Calculated properties

## FeHPSc [P4/nmm, no. 129]
r2SCAN results
magnetic moment per atom: 0.0 μ_B/atom

## Cs6Fe2O5 [C2/m]
r2SCAN+U+rVV10 results
magnetic moment per atom: 0.0 μ_B/atom

## I2SeY2 [R-3m, no. 166]
rev-vdW-DF2 results
magnetic moment per atom: 0.0 μ_B/atom

## Ba3Ti2O7 [I4/mmm]
r2SCAN results
magnetic moment per atom: 0.0 μ_B/atom

## diyttrium carbide [P-3m1, no. 164]
r2SCAN+rVV10 results
magnetic moment per atom: 0.0 μ_B/atom

## MgS2Y4 [Cmcm, no. 63]
r2SCAN results
remark: the magnetic order is undecided
magnetic moment per atom: 0.1 μ_B/atom

## La3NpO6Cl3 [P63/m]
r2SCAN results
magnetic moment per atom: 0.0 μ_B/atom

## Al8LaSr3 [Cmcm, no. 63]
r2SCAN results
remark: the magnetic order is undecided
magnetic moment per atom: 0.1 μ_B/atom

## C2CoMn [Pm, no. 6]
PBEsol+SOC results
magnetic moment per atom: 0.7 μ_B/atom

## Cu2HfRuS5 [I-4, no. 82]
r2SCAN+rVV10 results
magnetic moment per atom: 0.0 μ_B/atom

## Gd4O12Si3 [R3, no. 146]
HSE06 results
remark: the magnetic order is undecided
magnetic moment per atom: 0.4 μ_B/atom

## Mn31N32Os [Pm-3m, no. 221]
r2SCAN results
magnetic moment per atom: 0.0 μ_B/atom

## Fe3Si [Fm-3m]
r2SCAN results
magnetic moment per atom: 1.6 μ_B/atom
experiment: saturation moment per atom 1.21 μB (D0_3 (AlFe3 type), 6.5 K)

## Cu3MnTi4 [P4/mmm, no. 123]
r2SCAN results
magnetic moment per atom: 0.3 μ_B/atom

## F8NaNp2 [P-1, no. 2]
r2SCAN results
magnetic moment per atom: 0.6 μ_B/atom

## CaMo2O4 [Cm, no. 8]
r2SCAN+U results
magnetic moment per atom: 0.1 μ_B/atom

## MnNb6Ru5 [Immm, no. 71]
r2SCAN results
magnetic moment per atom: 0.0 μ_B/atom

## B2FeW2 [P4/mbm, no. 127], +0.5% strain applied along the [001] axis
mBEEF results
magnetic moment per atom: 0.4 μ_B/atom

## FeNi3Si2 [Pmc21, no. 26]
r2SCAN results
magnetic moment per atom: 0.0 μ_B/atom

## FeNi2O6Ta [R3, no. 146]
r2SCAN+U results
magnetic moment per atom: 0.0 μ_B/atom

## CdIn4Sb4Se [R3m]
r2SCAN results
magnetic moment per atom: 0.0 μ_B/atom

## Ge2ScZn4 [Pnma, no. 62]
r2SCAN results
magnetic moment per atom: 0.0 μ_B/atom

## Ge2LiMgMn2 [P4mm, no. 99]
r2SCAN results
magnetic moment per atom: 0.0 μ_B/atom

## Se4Ta2Te2V [P3m1, no. 156]
r2SCAN+rVV10 results
magnetic moment per atom: 0.3 μ_B/atom

## In2S5Sr4 [R-3m, no. 166]
r2SCAN results
magnetic moment per atom: 0.0 μ_B/atom

## Hf2CoCu [Fm-3m]
r2SCAN results
magnetic moment per atom: 0.1 μ_B/atom

## AgInSSe [I212121, no. 24]
HSEsol results
magnetic moment per atom: 0.0 μ_B/atom

## (10-10)-oriented CrNTa surface [P31m, no. 157], film 8.7 angstroms in thickness
HSE06 results
magnetic moment per atom: 0.9 μ_B/atom

## orthorhombic magnesium silicon nitride [Pna21, no. 33]
r2SCAN+rVV10 results
magnetic moment per atom: 0.0 μ_B/atom

## Rb3LiMn2ScF11 [C2/m]
r2SCAN+U results
magnetic moment per atom: 0.0 μ_B/atom

## SrCuNpSe4 [P21/m]
r2SCAN results
magnetic moment per atom: 0.5 μ_B/atom

## CoF36Mo3O4Sb4 [P1, no. 1]
r2SCAN+U+rVV10 results
remark: the magnetic order is undecided
magnetic moment per atom: 0.1 μ_B/atom